tetragonal ZrAlZn [No. 107] by r²SCAN => cell volume V 104.2 Å³, number of formula units Z 2, volume per atom 17.36 Å³
cubic Nb6PtAu [No. 200] by PBEsol => cell volume V (8 atoms) 136.5 Å³